DFT results

## β-Al0.5In0.25Ga1.25O3/β-Ga2O3 on β-Ga2O3(001)
a dielectric-dependent hybrid with spin–orbit coupling results
remark: this method failed a lab check: barrier for holes
hole barrier from the first layer into the second: 0.067 eV